Simulation summary

(103) C$_9$H$_7$BrCuN$_3$O$_2$ surface [P$\bar{1}$, #2], terminated by 2 H (out of C$_3$H$_2$) over O (out of O$_2$NH), C$_2$NHBr (out of C$_3$N$_2$HBr), half a plane of C, CN (out of C$_3$N$_2$HBr), ONH (out of O$_2$NH), 3 C (out of C$_3$H$_2$) and CuH by r²SCAN+rVV10 => surface formation energy 0.23 J m-2
IrRuZr$_2$B$_4$ [Pmn2$_1$, #31] by r2SCAN => net magnetization 0.00 μB/atom
Ga$_9$Zn$_2$La$_3$ [Immm, #71] by r2SCAN => elastic stiffness C11 140 GPa, elastic stiffness C12 53.9 GPa, elastic stiffness C13 40.1 GPa, elastic stiffness C22 108 GPa, elastic stiffness C23 50.8 GPa, elastic stiffness C33 119 GPa
C$_{10}$H$_7$O$_5$W [P$\bar{1}$, #2] by r²SCAN+rVV10 => average QTAIM charge of W 1.51 e, average QTAIM charge of H 0.10 e, average QTAIM charge of C 0.37 e, average QTAIM charge of O -1.19 e
Y2Os2Ge2B [C2/m] by r2SCAN => reflectivity (450 nm) 45 %, reflectivity (550 nm) 41 %, reflectivity (633 nm) 39 %, reflectivity (650 nm) 39 %
fluorite-type SrF$_2$(111)/Li(110) interface by r²SCAN+rVV10 => interfacial spacing d 2.26 angstrom
FeLi$_4$SbPo$_2$O$_{12}$ [P1, #1] by r2SCAN => Fe spin moment magnitude (with SOC) 3.67 μB
CaAlGe [P-6m2] by r2SCAN => ω$_p$ 4.42 eV, rms electron group velocity at E$_F$ 7.17 ×10⁵ m/s, electrical resistivity times electron MFP 18.6 ×10⁻¹⁶ Ω m², minimum plasma frequency 3.69 eV, ω$_p$,max 4.74 eV, product of resistivity and electron mean free path along the most favourable axis 16.4 ×10⁻¹⁶ Ω m²
CrKRb$_2$OF$_5$ [Fmm2, #42] by r²SCAN+U shifted to the HSE06 gap => refractive index at 589 nm for light polarized along a 1.51, refractive index n$_b$ at 589 nm 1.50, RI at 589 nm (along c) 1.67
La2YGa [Cmcm] by r2SCAN => magnetization 0.053 T, Fermi-level spin polarization 24 %
Al$_2$HgS$_4$ [I$\bar{4}$, #82] by r2SCAN => refractive index n$_⊥$ for polarisation normal to c 2.323, refractive index n$_c$ (E ∥ c) 2.235
Sc$_{30}$FeGdTe$_{16}$Se$_{32}$ [Fmm2, #42] by r²SCAN+rVV10 => calculated bandgap energy 0.47 eV
CuAs [P$\bar{3}$m1, #164] by r2SCAN => crystal density 6.525 g/cc, mean nearest-neighbour distance 2.383 angstrom, cell length a 3.832 angstrom, cell length c 5.541 angstrom, average Cu-site bond length (3 nearest neighbors) 2.383 angstrom
calcium pyroantimonate (Ca$_2$Sb$_2$O$_7$) [Imma, #74], antisite calcium on the antimony sublattice (Ca$_\text{Sb}$), Wyck. 4d, x/a = 0.25, y/b = 0.25, z/c = 0.75 by HSE06 (remark: further charges may be stable) => double acceptor level (-2/-1) below E$_c$ 2.44 eV, triple acceptor level (-3/-2) above E$_v$ 1.46 eV, triple acceptor level (-3/-2) below E$_c$ 2.32 eV
Ho$_2$SiO$_4$Se [Pbcm, #57] by r2SCAN => E$_f$ -3.33 eV atom⁻¹
hcp Ni [P63/mmc] by r2SCAN => reflectivity (450 nm) 66 %, reflectivity (550 nm) 70 %, reflectivity (633 nm) 72 %, reflectivity (650 nm) 73 %